Computed values

We ran DFT-LDA on tetragonal UNI (space group P4/nmm) and found that its net magnetic moment is 2.00 μB per formula unit.
We ran r2SCAN meta-GGA on Nd2ReOs3B4 (space group C2) (remark: 4f moments left out) and found that its net magnetic moment is 0.00 μB per formula unit.
When monoclinic TaO2(CNO) (space group C2/m) is calculated with r2SCAN+rVV10, the net magnetic moment is 0.00 μB per formula unit.
We ran r2SCAN+U on tetragonal chromium orthoniobate (space group I4_1md) and found that its net magnetic moment is 0.00 μB per formula unit.
We ran r2SCAN+rVV10 on hexagonal Li4NbS2Cl3 (space group P-6m2) and found that its net magnetic moment is 0.00 μB per formula unit.
We ran r2SCAN+rVV10 on trigonal CsK2Sc(PO4)2 (space group P-3m1) and found that its net magnetic moment is 0.00 μB per formula unit.
We ran r2SCAN+rVV10 on orthorhombic cesium scandium americium selenide (CsScAmSe5) (space group Cmcm) and found that its net magnetic moment is 0.00 μB per formula unit.
We ran BEEF-vdW on monoclinic rubidium cobalt oxide (RbCo3O6) (space group C2/m) (remark: other calculations of this phase find no net moment) and found that its net magnetic moment is 2.0 μB per formula unit.
We ran r2SCAN+U on monoclinic lithium iron fluoride (LiFeF4) (space group P2_1/c) and found that its net magnetic moment is 0.00 μB per formula unit.
When tetragonal cadmium zinc beryllium telluride (Cd2ZnBe7Te10) (space group P-4m2) is calculated with r2SCAN+rVV10, the net magnetic moment is 0.00 μB per formula unit.
We ran DFT (PBEsol) on tetragonal thallium thorium telluride (TlThTe) (space group P4/nmm) and found that its net magnetic moment is 0.00 μB per formula unit.
When L10 FeNi is calculated with DFT-LDA, the net magnetic moment is 3.13 μB per formula unit.